According to r²SCAN+U, Sr9Ni7O21 (R-3c) has a C11 of 189 GPa, a C12 of 61.7 GPa, a C13 of 73.1 GPa, a C33 of 278 GPa, a C44 of 50.3 GPa and a C14 of -0.3 GPa.

At the r2SCAN level, TaVSi (Pnma) shows a C11 of 391 GPa, a C12 of 195 GPa, a C13 of 104 GPa, a C22 of 304 GPa, a C23 of 138 GPa and a C33 of 428 GPa.

According to r2SCAN, Ag2AlF5 (Immm) has a C44 of 10.8 GPa, a C55 of 15.7 GPa and a C66 of 27.6 GPa.

According to r2SCAN, ZnTa2O6 (C2/m) has a C11 of 220 GPa, a C12 of 85.0 GPa, a C13 of 91.9 GPa, a C22 of 291 GPa, a C23 of 73.0 GPa and a C33 of 179 GPa.

At the r²SCAN+U level, Ni2Mn3Fe(PO4)6 (P1) shows a C44 of 63.0 GPa, a C55 of 43.2 GPa, a C66 of 45.4 GPa, a C14 of 7.2 GPa, a C15 of -17.0 GPa and a C16 of 10.5 GPa.

According to r2SCAN, Sr3Pt7Al2 (R-3m) has a C11 of 206 GPa, a C12 of 80.8 GPa, a C13 of 86.4 GPa, a C33 of 213 GPa, a C44 of 49.0 GPa and a C14 of 9.9 GPa.

According to r2SCAN, Ti3VRh2 (Cmmm) has a C11 of 281 GPa, a C12 of 151 GPa, a C13 of 130 GPa, a C22 of 286 GPa, a C23 of 127 GPa and a C33 of 250 GPa.

According to r²SCAN+U, Mn7(HPO4)4(PO4)2 (P-1) has a C45 of -2.5 GPa, a C46 of -2.1 GPa and a C56 of -2.7 GPa.

According to r2SCAN, Sc2ZrGa6 (P6/mmm) has a C11 of 192 GPa, a C12 of 58.0 GPa, a C13 of 78.7 GPa, a C33 of 102 GPa and a C44 of 81.9 GPa.

At the r2SCAN level, HoMnB4 (Pbam) shows a C11 of 508 GPa, a C12 of 59.3 GPa, a C13 of 68.6 GPa, a C22 of 511 GPa, a C23 of 76.4 GPa and a C33 of 349 GPa.

At the r2SCAN level, Ag2TaV2S6 (P-1) shows a C24 of 4.9 GPa, a C25 of -1.6 GPa, a C26 of 3.5 GPa, a C34 of 19.0 GPa, a C35 of -3.4 GPa and a C36 of 3.1 GPa.

At the r²SCAN+U level, double perovskite Ca2FeOsO6 shows a C44 of 100 GPa, a C55 of 82.5 GPa, a C66 of 83.7 GPa, a C15 of 5.8 GPa, a C25 of 3.4 GPa and a C35 of -5.6 GPa.

According to r2SCAN, BaCuSi2P3 (P21/m) has a C46 of 6.8 GPa.

According to r2SCAN, Y3Pt4In2 (C2/m) has a C11 of 124 GPa, a C12 of 97.5 GPa, a C13 of 77.2 GPa, a C22 of 172 GPa, a C23 of 114 GPa and a C33 of 144 GPa.

According to r²SCAN+rVV10, HfP2Se6 (Fdd2) has a C11 of 18.9 GPa, a C12 of 8.3 GPa, a C13 of 2.4 GPa, a C22 of 19.9 GPa, a C23 of 11.3 GPa and a C33 of 43.2 GPa.

At the r2SCAN level, ZrTi2O6 (P1) shows a C45 of -2.1 GPa, a C46 of 14.4 GPa and a C56 of 5.1 GPa.